VAsTe4 in C2/m by r²SCAN with spin–orbit coupling => anisotropy constant K 3.20 MJ/m³, magnetic anisotropy energy (MAE) 3.4 meV per magnetic atom, spin contribution to the magnetization 0.09 T
anhydrite (anhydrous calcium sulfate) in Cmcm, Li interstitial, in the growth that favours it most by r²SCAN with HSE06 band edges (remark: further charges may be stable) => energy of formation for net charge +1 with the electron chemical potential at the VBM -3.03 eV
CoPO3F·3H2O in P-1, (101) face, terminated by O over FH by r²SCAN+U+rVV10 => γ_surf 0.39 J/m²
MgCd3SeTe3 in P3m1, +0.75% uniaxial strain along [11-20] by HSE06 => a-axis lattice constant 4.548 Å, c-axis length 14.84 Å, density 5.116 g/cc, average nearest-neighbor distance ⟨dNN⟩ 2.759 Å, smallest first-neighbour distance of cadmium 2.665 Å, distance from Cd to its farthest first-shell neighbor 2.848 Å
FeNi3 in Imm2 by r²SCAN with spin–orbit coupling => anisotropy constant K 0.73 MJ/m³, magnetic anisotropy energy (MAE) 0.049 meV per magnetic atom, μ₀H_a 1.3 T, κ (magnetic hardness) 0.70, BH_max limit 376 kJ/m³, spin contribution to the magnetization 1.37 T [measured: FeNi3 (Pm-3m): magnetic anisotropy constant -0.0025 MJ/m³ (slowly cooled, ordered), saturation magnetisation 1.265 T (300 K)]
Cu4In3AlSe8 in P1 by r2SCAN => bulk modulus B 64 GPa
Cu2ZnAsS4 in I-42m by r2SCAN => a-axis lattice constant 5.369 Å, c-axis length 10.71 Å, density 4.256 g/cc, average nearest-neighbor distance ⟨dNN⟩ 2.301 Å
SrMnO2(SO4) in P-1 by r²SCAN+U => density 3.91 g/cc, ΔE vs. competing phases 99 meV/atom
Zr8NO3 in C2/m, neutral Zr-site vacancy (site 2 of 3), 36-atom cell by r²SCAN+D3(BJ)-ATM => average DOS within approximately ±0.4 eV of the Fermi level 0.496 states/eV per atom
a-Si33.33O66.67, N interstitial, mean over sites by HSE06 (remark: this method failed its lab check; a learned potential made the glass; HSE06 spreads holes too much in silica) => (+/0) level relative to the valence band maximum 2.22 eV, (+/0) level's depth below the conduction band minimum 5.27 eV, (0/-) level relative to the valence band maximum 4.78 eV, (0/-) level's depth below the conduction band minimum 2.71 eV, (-/2-) level relative to the valence band maximum 5.96 eV, (-/2-) level's depth below the conduction band minimum 1.53 eV
La2Pd3Ge in Fmmm by r2SCAN => main component Vzz of the EFG tensor at Ge 3.85 ×10²¹ V/m², germanium electric field gradient (EFG) asymmetry parameter 0.57, Ge quadrupolar coupling constant CQ (absolute value) 18.3 MHz, highest pure quadrupole resonance frequency of germanium 2.96 MHz
WMoNi2 in Pm by r2SCAN => main component Vzz of the EFG tensor at W -7.66 ×10²¹ V/m², tungsten electric field gradient (EFG) asymmetry parameter 0.65, main component Vzz of the EFG tensor at Mo 5.56 ×10²¹ V/m², molybdenum electric field gradient (EFG) asymmetry parameter 0.89, Mo quadrupolar coupling constant CQ (absolute value) 2.96 MHz, highest pure quadrupole resonance frequency of molybdenum 0.797 MHz
Cd2HgSeTe2 in Cm by HSE12s => theoretical band gap 0.92 eV
Zr2Ru5InSi2 in P4/mbm by r2SCAN => main component Vzz of the EFG tensor at Zr -4.47 ×10²¹ V/m², zirconium electric field gradient (EFG) asymmetry parameter 0.22, Zr quadrupolar coupling constant CQ (absolute value) 19.0 MHz, highest pure quadrupole resonance frequency of zirconium 5.65 MHz, main component Vzz of the EFG tensor at In 5.43 ×10²¹ V/m², indium electric field gradient (EFG) asymmetry parameter 0.00
Eu3Pt7B2 in R-3m by r2SCAN => mean Eu Bader volume 17.7 Å^3, mean Pt Bader volume 19.8 Å^3, mean B Bader volume 6.3 Å^3
BSCl in Pnma by r²SCAN+rVV10 => average volume per atom 17.4 Å^3/atom
a-Sr0.8In0.2O1.1/4H-SiC heterojunction by dielectric-dependent PBE0 (remark: a learned potential made the glass) => theoretical dielectric film band gap (Eg) 4.165 eV
Sn2Hg2SSeTe2 in R3m by r2SCAN => average DOS within approximately ±0.2 eV of the Fermi level 0.217 states/eV per atom
C6H14ClNO3Zn in P-1 by r²SCAN+rVV10 => mean N Bader volume 8.5 Å^3, mean H Bader volume 5.4 Å^3, mean Zn Bader volume 10.7 Å^3, mean C Bader volume 7.5 Å^3, mean O Bader volume 13.7 Å^3, mean Cl Bader volume 32.2 Å^3
karrooite (magnesium dititanate) by optB88-vdW => bulk modulus B 167 GPa [measured: bulk modulus 165 GPa (karrooite, pseudobrookite type, ordered cations, isothermal, K' fixed at 4, high-pressure X-ray diffraction)]
CuAl3As2Se2 in P-4m2, (001) face by r2SCAN (remark: may be polar) => γ_surf 1.13 J/m²
Li2MnSiO4 (dilithium manganese silicate) in Pnma by r²SCAN+U => mean Li Bader volume 3.0 Å^3, mean Mn Bader volume 11.9 Å^3, mean Si Bader volume 2.8 Å^3, mean O Bader volume 16.0 Å^3
Cu2SO4 (dicopper sulfate) in Fddd by r²SCAN+U => total magnetic moment per atom 0.00 Bohr magnetons per atom
Mg5SeS4 in I4/mmm, F incorporated on the S sublattice, site 4e at 0 0 0.1, in the growth that favours it most by r²SCAN with HSE06 band edges => energy of formation for net charge +1 with the electron chemical potential at the VBM -1.51 eV, energy of formation for net charge 0 with the electron chemical potential at the VBM 1.91 eV, energy of formation for net charge -1 with the electron chemical potential at the VBM 5.49 eV
Li3LaBi2 in P-3m1 by HSE06 with spin–orbit coupling => a-axis electrical conductivity per relaxation time σ/τ of the undoped material at room temperature 11 ×10¹⁸ per Ω m s, a-axis electrical conductivity per relaxation time σ/τ of the undoped material at 600 K 15 ×10¹⁸ per Ω m s, a-axis electrical conductivity per relaxation time σ/τ of the undoped material at 900 K 20 ×10¹⁸ per Ω m s, intrinsic c-axis conductivity normalised by the relaxation time τ at room temperature 13 ×10¹⁸ per Ω m s, intrinsic c-axis conductivity normalised by the relaxation time τ at 600 K 15 ×10¹⁸ per Ω m s, intrinsic c-axis conductivity normalised by the relaxation time τ at 900 K 18 ×10¹⁸ per Ω m s
K3TaF8 (potassium octafluorotantalate(V)) in P6_3mc by r2SCAN => highest LO frequency of the IR-active modes 634 1/cm
delta-uranic oxide by r²SCAN+U => density 6.68 g/cc, ΔE vs. competing phases 19 meV/atom [measured: density 6.7 g/cm³ (δ, cubic)]
WZrSiGe in Pmm2 by r²SCAN+rVV10 (remark: doubtful: it includes the strain energy of another functional's geometry) => E_f -0.14 eV per atom
SrV2O6 (strontium metavanadate) in C2/m, La incorporated on the Sr sublattice, in the growth that favours it most by r²SCAN with HSE06 band edges (remark: The perfect crystal gains by a distortion that a defect or a carrier set off in another calculation, so it is probably unstable at 0 K, and these numbers are for the undistorted form) => formation energy (EF = Eg/2) -0.14 eV
Ba3Cu in P4/mmm by r2SCAN => ε2^inter(0.5 eV) 43, ε2^inter(0.75 eV) 26, ε2^inter(1 eV) 21, ε2^inter(1.25 eV) 17, ε2^inter(1.5 eV) 12, ε2^inter(2 eV) 10
junction between Zn0.1875Cd0.0625Mg0.75Te and InSb, pseudomorphic on InSb(110) by HSE06 with spin–orbit coupling (remark: this method failed a lab check: barrier for electrons) => ΔEc (InSb relative to Zn0.1875Cd0.0625Mg0.75Te) -1.082 eV
AlTi2O4 in I-4 by r²SCAN+U => mean Al Bader volume 3.7 Å^3, mean Ti Bader volume 8.7 Å^3, mean O Bader volume 13.2 Å^3